MgNiO3 in R-3 by r2SCAN+U → √⟨u²⟩ per Cartesian component for Mg at 0 K 0.049 Å, √⟨u²⟩ per Cartesian component for Ni at 0 K 0.032 Å, √⟨u²⟩ per Cartesian component for O at 0 K 0.050 Å
orthorhombic potassium barium vanadium sulfide K4BaV2S8 in Ibam, No. 72 by r2SCAN+rVV10 → √⟨u²⟩ per Cartesian component for K at 0 K 0.070 Å, √⟨u²⟩ per Cartesian component for Ba at 0 K 0.041 Å, √⟨u²⟩ per Cartesian component for V at 0 K 0.045 Å, √⟨u²⟩ per Cartesian component for S at 0 K 0.063 Å
CoPtIrO6 in P-31c by r2SCAN+U → √⟨u²⟩ per Cartesian component for Co at 0 K 0.042 Å, √⟨u²⟩ per Cartesian component for Pt at 0 K 0.026 Å, √⟨u²⟩ per Cartesian component for Ir at 0 K 0.026 Å, √⟨u²⟩ per Cartesian component for O at 0 K 0.052 Å
triclinic Ca2NiTe4O10Cl2 in P-1, No. 2 by r2SCAN+U → √⟨u²⟩ per Cartesian component for Ca at 0 K 0.050 Å, √⟨u²⟩ per Cartesian component for Ni at 0 K 0.044 Å, √⟨u²⟩ per Cartesian component for Te at 0 K 0.036 Å, √⟨u²⟩ per Cartesian component for Cl at 0 K 0.067 Å, √⟨u²⟩ per Cartesian component for O at 0 K 0.061 Å
orthorhombic cesium holmium silver telluride CsHo2Ag3Te5 in Cmcm, No. 63 by r2SCAN+rVV10 → √⟨u²⟩ per Cartesian component for Cs at 0 K 0.048 Å, √⟨u²⟩ per Cartesian component for Ag at 0 K 0.051 Å, √⟨u²⟩ per Cartesian component for Ho at 0 K 0.039 Å, √⟨u²⟩ per Cartesian component for Te at 0 K 0.040 Å
clinopyroxene CaCoSi2O6 by r2SCAN+U → √⟨u²⟩ per Cartesian component for Ca at 0 K 0.049 Å, √⟨u²⟩ per Cartesian component for Co at 0 K 0.040 Å, √⟨u²⟩ per Cartesian component for Si at 0 K 0.040 Å, √⟨u²⟩ per Cartesian component for O at 0 K 0.055 Å
tetragonal Y2Cu2O2TeS in P4mm, No. 99 by DFT (r2SCAN) → √⟨u²⟩ per Cartesian component for Y at 0 K 0.037 Å, √⟨u²⟩ per Cartesian component for Cu at 0 K 0.057 Å, √⟨u²⟩ per Cartesian component for O at 0 K 0.054 Å, √⟨u²⟩ per Cartesian component for Te at 0 K 0.039 Å, √⟨u²⟩ per Cartesian component for S at 0 K 0.053 Å
orthorhombic SrAlB3O7 in Cmme, No. 67 by DFT (r2SCAN) → √⟨u²⟩ per Cartesian component for Sr at 0 K 0.038 Å, √⟨u²⟩ per Cartesian component for Al at 0 K 0.043 Å, √⟨u²⟩ per Cartesian component for B at 0 K 0.048 Å, √⟨u²⟩ per Cartesian component for O at 0 K 0.048 Å
Ga2Al2GeO8 in C2/m by DFT (r2SCAN) → √⟨u²⟩ per Cartesian component for Ga at 0 K 0.035 Å, √⟨u²⟩ per Cartesian component for Al at 0 K 0.042 Å, √⟨u²⟩ per Cartesian component for Ge at 0 K 0.033 Å, √⟨u²⟩ per Cartesian component for O at 0 K 0.051 Å
DyFeO3 in Pnma by r2SCAN+U → √⟨u²⟩ per Cartesian component for Dy at 0 K 0.031 Å, √⟨u²⟩ per Cartesian component for Fe at 0 K 0.037 Å, √⟨u²⟩ per Cartesian component for O at 0 K 0.054 Å
Li2ThP2 in P-3m1 by DFT (r2SCAN) → √⟨u²⟩ per Cartesian component for Li at 0 K 0.090 Å, √⟨u²⟩ per Cartesian component for Th at 0 K 0.030 Å, √⟨u²⟩ per Cartesian component for P at 0 K 0.050 Å
half-Heusler MgCuSn by DFT (r2SCAN) → √⟨u²⟩ per Cartesian component for Mg at 0 K 0.060 Å, √⟨u²⟩ per Cartesian component for Cu at 0 K 0.045 Å, √⟨u²⟩ per Cartesian component for Sn at 0 K 0.038 Å